Simulation summary

Within LAK, B₂TiW₂ (P4/mbm) is found to have a unit cell volume (10 atoms) of 114.5 Å³.
Al₂NiSe₄ (R3̄m) was studied in r2SCAN+rVV10, where its cell volume V (hexagonal axes, 21 atoms) equals 472.3 Å³.
Al₄CuGe₂Lu (R3̄m) was studied in PET-OMat-S (machine-learned potential), where its conventional cell volume (hexagonal axes, Z = 3) equals 449.4 Å³ and its volume per atom equals 18.73 Å³.
Within SevenNet-0 (machine-learned potential), TaTiCo6 (I4mm) is found to have a unit-cell volume of 189.0 Å³, a number of atoms in the cell of 16 and a volume per atom of 11.81 Å³.